Computed values

formula & symmetry & functional & remark & ⟨ε$_{∞}$⟩ & isotropically averaged linear thermal expansion coefficient (TEC) at 300 K [ppm/°C] & mean Gruneisen parameter ⟨γ⟩ (300 K) & C$_{p}$(300 K) [J/(mol K)] & third-law entropy at 298.15 K [J/(mol K)] & isotropically averaged refractive index n(λ → ∞) \\
\hline
Ag$_{2}$Al$_{2}$S$_{3}$Se & C2, #5 & GGA-PBEsol & - & 6.406 & 4.221 & 0.518 & 178.32 & 262.96 & 2.531 \\
CdO$_{6}$Sn$_{2}$Sr & R3, #146 & GGA-PBEsol & - & 4.425 & 7.284 & 1.108 & 202.7 & 223.9 & 2.104 \\
Cd2SiGeP4 & I-4 & GGA-PBEsol & - & 11.86 & 4.647 & 0.645 & 174.96 & 229.60 & 3.444 \\
ClH$_{3}$Rb$_{4}$ & Pm$\bar{3}$m, #221 & GGA-PBEsol & - & 2.747 & 39.09 & 1.364 & 181.68 & 299.36 & 1.657 \\
Ag$_{2}$Al$_{3}$CuO$_{6}$ & C2/m, #12 & GGA-PBEsol & - & 5.861 & 7.168 & 1.274 & 220.2 & 208.9 & 2.421 \\
Ca$_{4}$F$_{5}$H$_{3}$ & P$\bar{4}$3m, #215 & GGA-PBEsol & - & 2.774 & 17.27 & 1.589 & 224.2 & 228.4 & 1.665 \\
C$_{3}$CaCd$_{2}$N$_{6}$ & C2/m, #12 & GGA-PBEsol & doubtful: it relaxed to a cell whose proportions differ from the given one's by over 8% & 4.181 & 10.02 & 1.134 & 210.6 & 242.8 & 2.045 \\
YInSi2O7 & C2 & GGA-PBEsol & - & 3.380 & 1.778 & 0.331 & 190.0 & 188.1 & 1.838 \\